Simulation summary

Compound; Symmetry; Method; Remark; Total magnetic moment per formula unit [μB]
V12WN3; R-3; r2SCAN; -; 0.00
CoNiPt2; P-6m2; PBEsol; "doubtful: two programs disagree under PBEsol; another spin order may be lower"; 3.29
MnSnCl6; P312, No. 149; mTASK; not the ground state; 5.00
Zr4GaN2; Cmcm, No. 63; r2SCAN; -; 0.00
Gd4Bi2O9; I4/m; r2SCAN; the magnetic order is undecided; 0.00
Ba8Bi5Te; I-4, No. 82; r2SCAN+rVV10; -; 0.00
Mo3S4; P63/m, No. 176; r2SCAN; -; 1.06
Ti3Ir2Pd; P4/mmm; r2SCAN; -; 1.39
CoPt2NiSi2; R-3m; r2SCAN; another spin order may be lower; 2.1
Sr16AuZr7O32; P-1, No. 2; r2SCAN0; the magnetic order is undecided; 1.00
NaAgTe; P4/nmm, No. 129; r2SCAN+rVV10; -; 0.00
LaOs4Sb12; Im-3, No. 204; revPBE+D3; -; 0.00
MoTc2P12; C2/c, No. 15; r2SCAN; -; 0.00
SrCdAsH; P4/nmm, No. 129; r2SCAN; -; 0.00
Te3S2O15; P21/m, No. 11; r2SCAN+D4; -; 0.00
Pt2TeO6; P31m, No. 157; r2SCAN; -; 0.00
Y2(CO3)2(SO4); C2, No. 5; r2SCAN; -; 0.00
SrTeO3; Pbca, No. 61; r2SCAN; -; 0.00
Ta4GaAlC2; P-6m2, No. 187; r2SCAN; -; 0.00
WNiP8; P-31c, No. 163; r2SCAN; -; 0.00
Sr2CaHgMo4O16; P-4, No. 81; r2SCAN+rVV10; -; 0.00
CaFeO3; R-3c; r2SCAN; -; 3.84
La2N; R-3m, No. 166; optB86b-vdW; the magnetic order is undecided; 0.27
LaIr2O6; P-31m, No. 162; HSE06; other calculations of this phase find no net moment; 3.00
Cu2BiO4; I41/a, No. 88; HSE06; other calculations of this phase find no net moment; 1.00
wurtzite GeSi; P63mc; r2SCAN+rVV10; -; 0.00
vacancy-ordered double perovskite Tl2ZrCl6; -; HSEsol; -; 0.00
Pt2PdFe9; P4/mmm, No. 123; PBEsol+SOC; another spin order may be lower; 24.70
Fe4SbP; P4mm, No. 99; PW91; -; 0.01
HgPuO2(TeO3)2; C2/m, No. 12; r2SCAN+rVV10; -; 0.00
K4Fe3Cl12; I4/m, No. 87; r2SCAN+U+rVV10; -; 0.00
Ca2Ir2SO5; Cm, No. 8; PBE; another spin order may be lower; 1.80